DFT results

We ran PET-OMat corrected by r2SCAN on the strontium cadmium uranium oxide Sr2CdUO6 in P21/c and found that its average linear CTE (300–1200 K, MD with a DFT-corrected MLIP) is 13.1 ×10⁻⁶ K⁻¹, its magnitude of the mean CLTE, 300 K to 1200 K is 13.1 ×10⁻⁶ K⁻¹ and its thermal expansion anisotropy (max − min over the cell axes) from 300 K to 1200 K in MD with a DFT-corrected potential is 17.8 ×10⁻⁶ K⁻¹.